First-principles data

With GGA-PBEsol, we obtain for Lu6In2O (Fm-3m) a volume of the conventional unit cell (36 atoms) of 802.5 Å³.

Calculations on Pt5Cd2AlSi7 (Imm2) with r²SCAN yield a volume of the conventional unit cell (30 atoms) of 508.8 Å³.

Calculations on LaCoO3 (Imma) with r²SCAN (remark: doubtful) yield a volume of the conventional unit cell (20 atoms) of 227.7 Å³.

With PET-OMat-S (machine-learned potential), we obtain for V5MoSi2 (P-4m2) a volume of the conventional unit cell of 106.4 Å³ and a number of formula units Z of 1.

With GGA-PBEsol, we obtain for fluorite-type CrH2 (remark: not the ground state) a volume of the conventional unit cell (12 atoms) of 66.41 Å³.

Calculations on Cu8Ti3 (C2/m) with r²SCAN yield a volume of the conventional unit cell (22 atoms) of 282.4 Å³.

With GGA-PBEsol, we obtain for Nb2Co2GaBi (I-42d) a volume of the conventional unit cell of 399.6 Å³ and a number of formula units Z of 4.

With MACE-MPA-0 (machine-learned potential), we obtain for CoIn6 (P4/mmm) a volume of the conventional unit cell (Z = 1) of 166.3 Å³.

With PET-MAD-S 1.6 (machine-learned potential), we obtain for Pb4SnTe5 (R-3m) a volume of the conventional unit cell (hexagonal axes) of 1039 Å³, a number of formula units Z of 3 and a volume per atom of 34.65 Å³.

With HSE, we obtain for AgBiS2 (Fd-3m) a volume of the conventional unit cell of 1435 Å³ and a number of atoms in the cell of 64.

Calculations on VWCo2Sb2 (P-4m2) with r²SCAN yield a volume of the conventional unit cell of 100.9 Å³ and a number of formula units Z of 1.

Calculations on KICl2 (P63/mmc) with LDA yield a volume of the conventional unit cell (8 atoms) of 299.4 Å³.